Calculated properties

## cubic MgZrCo2 (space group Fm-3m)
PBEsol+DMFT results
electronic specific-heat coefficient γ: 4.192 mJ/(mol K²)

## tetragonal La8Sn5As (space group I-4)
DFT (r2SCAN) results
energy above the ground-state hull: 25 meV atom⁻¹
E_coh: 4.63 eV/atom
total density of states (TDOS) at E_F: 0.84 per eV per atom
unrenormalized Sommerfeld coefficient γ_0: 27.7 mJ/(mol K²)
calculated density: 6.38 g/cm3
heat of formation with spin-orbit effects included: -1.021 eV/atom

## SrGaS3 (space group P-1)
DFT (r2SCAN) results
C_V at 50 K: 36.5 J/(mol K)
C_V at 100 K: 72.0 J/(mol K)
C_V at 200 K: 103.0 J/(mol K)
C_V at 298 K: 113.5 J/(mol K)
C_V at 600 K: 121.5 J/(mol K)
C_V at 1000 K: 123.5 J/(mol K)

## monazite-type BiAsO4
DFT (r2SCAN) results
C_V at 50 K: 28.2 J/(mol K)
C_V at 100 K: 58.2 J/(mol K)
C_V at 200 K: 93.6 J/(mol K)
C_V at 298 K: 113.4 J/(mol K)
C_V at 600 K: 137.4 J/(mol K)
C_V at 1000 K: 144.6 J/(mol K)
measured: BiAsO4 (phase not stated): heat capacity = 121.12 J/(mol K) (298.15 K)

## rhombohedral YBiO3 (space group R-3)
DFT (r2SCAN) results
C_V at 50 K: 23.5 J/(mol K)
C_V at 100 K: 53.0 J/(mol K)
C_V at 200 K: 89.5 J/(mol K)
C_V at 298 K: 105.5 J/(mol K)
C_V at 600 K: 119.0 J/(mol K)
C_V at 1000 K: 122.5 J/(mol K)

## orthorhombic Ba3Zn2Al2 (space group Pbcm)
DFT (r2SCAN) results
energy above the ground-state hull: 79 meV atom⁻¹
E_coh: 2.49 eV/atom
total density of states (TDOS) at E_F: 0.67 per eV per atom
unrenormalized Sommerfeld coefficient γ_0: 10.99 mJ/(mol K²)
calculated density: 4.54 g/cm3

## triclinic (C8H14N2)Br2 (space group P-1)
r²SCAN+rVV10 results
C_V at 50 K: 68 J/(mol K)
C_V at 100 K: 114 J/(mol K)
C_V at 200 K: 172 J/(mol K)
C_V at 298 K: 226 J/(mol K)
C_V at 600 K: 372 J/(mol K)
C_V at 1000 K: 484 J/(mol K)

## monoclinic LiGdP4O12 (space group C2/c)
DFT (r2SCAN) results
vib. entropy (50 K): 20 J/(mol K)
vib. entropy (100 K): 70 J/(mol K)
vib. entropy (200 K): 180 J/(mol K)
vib. entropy (298 K): 279 J/(mol K)
vib. entropy (600 K): 513 J/(mol K)
vib. entropy (1000 K): 718 J/(mol K)

## amorphous Hf90Al10 oxynitride with 14% N
r²SCAN+rVV10 results
remark: a learned potential made the glass
vibrational entropy at 300 K: 2.41 k_B per atom
zero-point energy per atom: 69.5 meV atom⁻¹

## orthorhombic Ti3NiC (space group Cmcm)
PBEsol+DMFT at 600 K with a fixed double counting results
minimum of the magnetic-ion character at the VBM and at the CBM (DMFT, 0 if gapless or if the gap is set by a wide band): 0.00 %
electronic heat capacity coefficient by DMFT: 10.80 mJ/(mol K²)

## tetragonal ScFeAl2 (space group P4/mmm)
PBEsol+DMFT results
electronic specific-heat coefficient γ: 18.704 mJ/(mol K²)

## RbSr(CO3)F (space group P-6m2)
DFT (r2SCAN) results
vib. entropy (50 K): 22.4 J/(mol K)
vib. entropy (100 K): 68.6 J/(mol K)
vib. entropy (200 K): 139.3 J/(mol K)
vib. entropy (298 K): 187.6 J/(mol K)
vib. entropy (600 K): 287.0 J/(mol K)
vib. entropy (1000 K): 368.9 J/(mol K)

## amorphous Ge6Se57Te37
r²SCAN+rVV10 results
remark: a learned potential made the glass
vibrational entropy at 300 K: 5.60 k_B per atom
zero-point energy per atom: 21.5 meV atom⁻¹

## monoclinic CaLa2Ni4Al2 (space group C2/m)
DFT (r2SCAN) results
energy above the ground-state hull: 30 meV atom⁻¹
E_coh: 4.39 eV/atom
total density of states (TDOS) at E_F: 0.58 per eV per atom
unrenormalized Sommerfeld coefficient γ_0: 12.33 mJ/(mol K²)
calculated density: 5.72 g/cm3

## rhombohedral Sc3Ir4In (space group R-3m)
DFT (r2SCAN) results
energy above the ground-state hull: 0.0 meV atom⁻¹
E_coh: 6.30 eV/atom
total density of states (TDOS) at E_F: 0.03 per eV per atom
unrenormalized Sommerfeld coefficient γ_0: 0.64 mJ/(mol K²)
calculated density: 12.79 g/cm3
heat of formation with spin-orbit effects included: -0.908 eV/atom

## rhombohedral La4ON2 (space group R-3m)
r²SCAN+rVV10 results
energy above the ground-state hull: 32 meV atom⁻¹
E_coh: 6.03 eV/atom
total density of states (TDOS) at E_F: 0.37 per eV per atom
unrenormalized Sommerfeld coefficient γ_0: 6.09 mJ/(mol K²)
calculated density: 6.72 g/cm3

## orthorhombic La3SnN2 (space group Pmmn)
r²SCAN, harmonic, at constant volume results
r²SCAN-calculated harmonic lattice heat capacity C_v at 298 K: 135.6 J/(mol K)

## rhombohedral V2Ru2Ge (space group R-3m)
a learned potential, quasi-harmonic to first order, at constant pressure, without any electrons' part, on a structure that the potential relaxed and DFT didn't results
heat capacity at constant pressure at 300 K by a learned potential: 115.5 J/(mol K)

## L12 TiIr3 (space group Pm-3m), -1% biaxial strain in the (001) plane
PBEsol+DMFT results
electronic specific-heat coefficient γ: 6.416 mJ/(mol K²)

## monoclinic La4RuPt (space group C2/c)
DFT (r2SCAN) results
energy above the ground-state hull: 38 meV atom⁻¹
E_coh: 5.20 eV/atom
total density of states (TDOS) at E_F: 0.75 per eV per atom
unrenormalized Sommerfeld coefficient γ_0: 10.62 mJ/(mol K²)
calculated density: 7.69 g/cm3
heat of formation with spin-orbit effects included: -0.574 eV/atom

## BaSrS2 (space group P4/nmm)
r²SCAN+rVV10 results
C_V at 50 K: 34.8 J/(mol K)
C_V at 100 K: 69.6 J/(mol K)
C_V at 200 K: 90.0 J/(mol K)
C_V at 298 K: 95.2 J/(mol K)
C_V at 600 K: 98.8 J/(mol K)
C_V at 1000 K: 99.2 J/(mol K)

## hexagonal Gd2Ni12As7 (space group P-6)
DFT (r2SCAN) results
energy above the ground-state hull: 0.0 meV atom⁻¹
E_coh: 4.54 eV/atom
total density of states (TDOS) at E_F: 0.51 per eV per atom
unrenormalized Sommerfeld coefficient γ_0: 25.2 mJ/(mol K²)
calculated density: 8.94 g/cm3

## monoclinic Ta2NiSe4S2 (space group C2/m)
r²SCAN+rVV10 results
energy above the ground-state hull: 13 meV atom⁻¹
E_coh: 5.12 eV/atom
total density of states (TDOS) at E_F: 0.16 per eV per atom
unrenormalized Sommerfeld coefficient γ_0: 3.42 mJ/(mol K²)
calculated density: 7.14 g/cm3
heat of formation with spin-orbit effects included: -0.835 eV/atom

## CuGaW2O6 (space group R3), -0.8% biaxial strain in the (0001) plane
PBEsol+DMFT results
electronic specific-heat coefficient γ: 12.79 mJ/(mol K²)

## cubic SrB6 (space group Pm-3m)
DFT (r2SCAN) results
energy above the ground-state hull: 0.0 meV atom⁻¹
E_coh: 6.09 eV/atom
total density of states (TDOS) at E_F: 0.009 per eV per atom
unrenormalized Sommerfeld coefficient γ_0: 0.14 mJ/(mol K²)
calculated density: 3.44 g/cm3
measured: density = 3.42 g/cm³ (X-ray density)

## CuBTe2 (space group I-42d)
PET-OMAD-S (machine-learned potential) results
lowest zone-centre optic mode frequency (negative when imaginary): 66.93 1/cm
linear CTE α_avg (300 K): 7.296 10⁻⁶/K
heat-capacity-weighted average of the mode Grüneisen parameters at 300 K: 1.004
Cp (300 K): 87.68 J/(mol K)
entropy at 298.15 K: 124.04 J/(mol K)

## cubic Tb3Ni6Ga2 (space group Im-3m)
DFT (r2SCAN) results
energy above the ground-state hull: 0.0 meV atom⁻¹
total density of states (TDOS) at E_F: 0.69 per eV per atom
unrenormalized Sommerfeld coefficient γ_0: 18.0 mJ/(mol K²)
calculated density: 9.31 g/cm3

## orthorhombic Hf4NbMo (space group Cmmm)
PBEsol+DMFT results
electronic specific-heat coefficient γ: 16.608 mJ/(mol K²)

## LaZn2Sn2 (space group I4/mmm)
DFT (r2SCAN) results
energy above the ground-state hull: 53 meV atom⁻¹
E_coh: 3.12 eV/atom
total density of states (TDOS) at E_F: 0.24 per eV per atom
unrenormalized Sommerfeld coefficient γ_0: 2.85 mJ/(mol K²)
calculated density: 7.16 g/cm3
heat of formation with spin-orbit effects included: -0.438 eV/atom

## NaBaBi (space group P-62m)
r²SCAN+rVV10 results
C_V at 50 K: 43.8 J/(mol K)
C_V at 100 K: 63.6 J/(mol K)
C_V at 200 K: 71.7 J/(mol K)
C_V at 298 K: 73.5 J/(mol K)
C_V at 600 K: 74.4 J/(mol K)
C_V at 1000 K: 74.7 J/(mol K)

## rhombohedral Ni2CoFe3(PO4)6 (space group R3)
r²SCAN+U results
energy above the ground-state hull: 79 meV atom⁻¹
total density of states (TDOS) at E_F: 0.40 per eV per atom
unrenormalized Sommerfeld coefficient γ_0: 34.2 mJ/(mol K²)
calculated density: 3.55 g/cm3

## tetragonal BaMgIn3 (space group I-4m2)
DFT (r2SCAN) results
energy above the ground-state hull: 0.0 meV atom⁻¹
E_coh: 2.69 eV/atom
total density of states (TDOS) at E_F: 0.32 per eV per atom
unrenormalized Sommerfeld coefficient γ_0: 3.75 mJ/(mol K²)
calculated density: 5.70 g/cm3